DFT results

At the HSE06 level, PbMg₃K₂P₄ in C222 shows a calculated band gap of 1.0 eV. According to r2SCAN+rVV10, KPuSnTe3 in P21/m has an E_hull of 39 meV per atom, an atomization energy per atom of 3.63 eV per atom, a ρ of 5.79 g/cm3 and a formation energy with SOC of -1.005 eV per atom.